Simulation summary

At the MACE-MPA-0 (machine-learned potential) level, Ti4C5 (I4/m) shows a unit-cell volume of 199.8 Å³ and a number of formula units Z of 2.
According to HISS+SOC, Ca2NH (P-3m1) has a unit cell volume of 65.20 Å³ and a number of formula units Z of 1.
According to r2SCAN meta-GGA, La2Ni2SiP (P-6m2) has a cell volume (Z = 1) of 119.2 Å³.
At the DFT (PBEsol) level, Ta4InAlC2 (P-6m2) shows a volume of the unit cell (8 atoms) of 117.7 Å³.
At the PBE+U level, CoSn2As2O10 (P2_1/c) shows a unit cell volume (30 atoms) of 410.1 Å³ and a volume per atom of 13.67 Å³.
At the r2SCAN meta-GGA level, Sr2MnZrO6 (R-3) shows a cell volume V (hexagonal axes) of 370.8 Å³, a number of formula units Z of 3 and a volume per atom of 12.36 Å³.
At the r2SCAN+rVV10 level, Bi2Se2S (Pnma) shows a unit-cell volume (20 atoms) of 540.8 Å³.
According to rVV10, orthorhombic SiS2 has a cell volume V (12 atoms) of 290.9 Å³ and a volume per atom of 24.24 Å³.
At the r2SCAN meta-GGA level, Mg2VO3 (Immm) shows a volume of the unit cell of 114.0 Å³ and a number of atoms in the cell of 12.
At the DFT (PBE) level, TiWN (P4/nmm) shows a unit cell volume (Z = 2) of 72.33 Å³.
At the r2SCAN+rVV10 level, CeCoGe3 (Fmm2) shows a volume of the unit cell (Z = 4) of 352.3 Å³.
According to r2SCAN meta-GGA, Ta2C (Fd-3m) has a unit cell volume (48 atoms) of 665.2 Å³.
According to r2SCAN meta-GGA, cubic Na3Sb has a unit cell volume (16 atoms) of 415.0 Å³.
According to r2SCAN+rVV10, Ni2PdTe3 (P21/m) has a volume of the unit cell of 255.4 Å³, a number of formula units Z of 2 and a volume per atom of 21.28 Å³.
According to MACE-MPA-0 (machine-learned potential), TaNb2W3C5 (Cm) has a volume of the conventional unit cell (Z = 2) of 260.6 Å³.
According to r2SCAN meta-GGA, fluorite-type NiSi2 has a cell volume V (Z = 4) of 156.0 Å³.
At the MACE-MPA-0 (machine-learned potential) level, Na2TlPO4 (Imm2) shows a unit cell volume (16 atoms) of 255.1 Å³.
At the r2SCAN+rVV10 level, Bi3V2Br4 (P-1) shows a unit cell volume (Z = 2) of 573.7 Å³.
At the PET-MAD-S 1.6 (machine-learned potential) level, TiV3Rh12 (Im-3m) shows a conventional cell volume (Z = 2) of 433.4 Å³.
At the vdW-DF3-opt1 level, LaInH6 (R-3m) shows a cell volume V (hexagonal axes) of 253.1 Å³ and a number of atoms in the cell of 24.
According to DFT (PBE), face-centered cubic Pt has a unit cell volume (4 atoms) of 62.52 Å³.
According to DFT (PBEsol), ZrTaSi2 (Pmc2_1) has a conventional cell volume (16 atoms) of 257.4 Å³.
At the r2SCAN+rVV10 level, orthorhombic GeTe shows a unit-cell volume of 213.7 Å³ and a number of formula units Z of 4.
At the PBE0 level, MgCu2SiTe4 (I-42m) shows a unit cell volume (16 atoms) of 446.5 Å³.
At the PET-OMat-S (machine-learned potential) level, MnFe2Ge (Fm-3m) shows a unit cell volume (Z = 4) of 183.3 Å³.
According to r2SCAN meta-GGA, CsIrTe2 (R-3m) has a cell volume V (hexagonal axes) of 372.0 Å³ and a number of formula units Z of 3.
At the PET-MAD-S 1.6 (machine-learned potential) level, TaMo3 (P4/mmm) shows a unit-cell volume of 64.89 Å³, a number of formula units Z of 1 and a volume per atom of 16.22 Å³.
At the r2SCAN meta-GGA level, Sr2Ag17 (R-3m) shows a conventional cell volume (hexagonal axes) of 1141 Å³, a number of atoms in the cell of 57 and a volume per atom of 20.02 Å³.
At the DFT (PBEsol) level, SnS2 (P42/mnm) shows a cell volume (Z = 2) of 139.5 Å³.
At the HSE06 hybrid DFT level, Cs2SCl2Br4 (I4/mmm) shows a unit-cell volume of 626.1 Å³, a number of atoms in the cell of 18 and a volume per atom of 34.78 Å³.
According to r2SCAN meta-GGA, FrNiO (Cmcm) has a volume of the unit cell (Z = 4) of 314.9 Å³.
At the DFT (PBEsol) level, Nb2AlC MAX phase (P6_3/mmc) shows a unit cell volume of 115.1 Å³ and a number of atoms in the cell of 8.